r²SCAN+rVV10 run on Na4Si5O12 in No. 46 finished: enthalpy of formation = -2.79 eV/atom
PET-OMat-S (machine-learned potential) run on LaVBN in No. 129 finished: elastic stiffness constant C44 = 74.15 GPa, polycrystalline Poisson's ratio ν (Hill average) = 0.272, aggregate compressional wave velocity VP = 6.056 km s⁻¹, aggregate shear-wave velocity VS = 3.389 km s⁻¹, elastic-constant Debye temperature TD = 464.1 K
PBEsol, with HSE06's band energies run on Mg2Al2Se4S in No. 164 finished: momentum relaxation time τm for holes = 13 fs, full-matrix-element hole mobility along the axis where it is largest = 39 cm² V⁻¹ s⁻¹, valence-band DOS mass m*_DOS based on HSE06 band energies = 1.18 mₑ, μp ∥ c (uniaxial crystal) = 0 cm² V⁻¹ s⁻¹, magnitude of the Seebeck coefficient at a hole concentration of 10¹⁸ cm⁻³ in that model = 430 μV/K, μ(m*_DOS/m0)^(3/2) for holes = 33 cm² V⁻¹ s⁻¹
r²SCAN+U run on Ca2FeO3Cl in No. 129 finished: ρ = 3.61 g cm⁻³, E_compound − E_competing phases = 6 meV per atom
r²SCAN run on PdPtAs in P-62m finished: ρ = 13.00 g cm⁻³, E_compound − E_competing phases = 105 meV per atom, atomisation energy per atom = 4.48 eV/atom, total density of states (TDOS) at EF = 0.56 per eV per atom
r²SCAN run on LiNi2CuB2 in No. 180 finished: ρ = 5.98 g cm⁻³, E_compound − E_competing phases = -4 meV per atom, atomisation energy per atom = 4.81 eV/atom, total density of states (TDOS) at EF = 0.18 per eV per atom
r²SCAN run on GdPdAu6 in No. 225 finished: ρ = 16.23 g cm⁻³, E_compound − E_competing phases = 132 meV per atom, atomisation energy per atom = 3.86 eV/atom, total density of states (TDOS) at EF = 0.48 per eV per atom
r²SCAN+U run on Ba3Fe2TeO9 in P63mc finished: ρ = 6.40 g cm⁻³, E_compound − E_competing phases = -44 meV per atom